r2SCAN meta-GGA run on LiPdAlF6 in P-31c finished: total magnetic moment per formula unit = 0.00 Bohr magnetons
r2SCAN meta-GGA run on La6AgIn3Se14 in P3 finished: total spin moment = 0.00 μB/formula unit
DFT (PBEsol) run on kagome LuMn6Sn6 in P6/mmm (remark: other calculations of this phase find no net moment) finished: magnetic moment per formula unit = 12.69 μB
r2SCAN meta-GGA run on SrLa2Pt in R3m finished: total magnetic moment per formula unit = 0.3 Bohr magnetons
r2SCAN meta-GGA run on Heusler Rh2MnGe in Fm-3m finished: magnetic moment = 5.01 μB per formula unit
r2SCAN+U run on BaMgO2 in P4/mmm finished: net magnetic moment = 0.00 μB per formula unit
HSE06+D3 run on CdZn2Te2Se in Cc finished: magnetic moment per formula unit = 0.00 μB
r2SCAN+rVV10 run on PrInTe2 in R-3m (remark: 4f moments left out) finished: net magnetic moment = 0.00 μB per formula unit
r2SCAN+rVV10 run on Pd33Se4 in R3 (remark: the magnetic order is undecided) finished: net magnetic moment = 3.21 μB/formula unit
r2SCAN+rVV10 run on RbKGe2Cl6 in P2_1 finished: net magnetic moment = 0.00 μB per formula unit
WC run on TaNiCo4 in F-43m (remark: another spin order may be lower) finished: magnetic moment = 4.06 μB/formula unit
PBE+U run on NaMnF5 in C2/c (remark: other calculations of this phase find no net moment) finished: magnetic moment per formula unit = 3.00 μB